Simulation summary

[PBEsol+DMFT] Ta₂NbN₃ (P6₃/mmc, hexagonal): Sommerfeld constant = 4.170 mJ/(mol K²)
[r2SCAN] Y₂SiO₅ (Pnma, orthorhombic): lattice vibrational entropy at 50 K = 6.4 J/(mol K), lattice vibrational entropy at 100 K = 29.6 J/(mol K), lattice vibrational entropy at 200 K = 86.4 J/(mol K), lattice vibrational entropy at 298 K = 138.4 J/(mol K), lattice vibrational entropy at 600 K = 253.6 J/(mol K), lattice vibrational entropy at 1000 K = 349.6 J/(mol K)
[r2SCAN] Li(H₂SeO₃)(HSeO₃) (Pc, monoclinic): CV,m at 50 K = 38 J/(mol K), CV,m at 100 K = 84 J/(mol K), CV,m at 200 K = 145 J/(mol K), CV,m at 298 K = 182 J/(mol K), CV,m at 600 K = 239 J/(mol K), CV,m at 1000 K = 266 J/(mol K)
[r²SCAN+U] MgMnF6 (R-3): CV,m at 50 K = 21.6 J/(mol K), CV,m at 100 K = 64.8 J/(mol K), CV,m at 200 K = 125.6 J/(mol K), CV,m at 298 K = 156.0 J/(mol K), CV,m at 600 K = 186.4 J/(mol K), CV,m at 1000 K = 194.4 J/(mol K)
[r²SCAN+rVV10] Ba₂LaSe₃ (P-3m1, trigonal): E above hull = 29 meV/atom, cohesion energy = 5.12 eV per atom, Fermi-level density of states = 0.31 per eV per atom, γ_band = 4.38 mJ/(mol K²), density ρ = 5.49 g cm⁻³
[r²SCAN, harmonic] Sc₂C (P-3m1, trigonal): upper-to-lower edge frequency ratio of the lowest phonon band gap (r2SCAN, 1 if no gap) = 1.16, zero-point energy (ZPE) calculated with r2SCAN = 55.9 meV/atom, r2SCAN phonon entropy Sph(298 K) = 61.8 J/(mol K)
[r2SCAN] BaMnCoAs₂ (I-4m2, tetragonal): E above hull = 41 meV/atom, cohesion energy = 3.92 eV per atom, Fermi-level density of states = 0.14 per eV per atom, γ_band = 1.60 mJ/(mol K²), density ρ = 6.06 g cm⁻³
[PBEsol+DMFT] Ti₃W (Pm-3n, cubic): Sommerfeld constant = 20.608 mJ/(mol K²)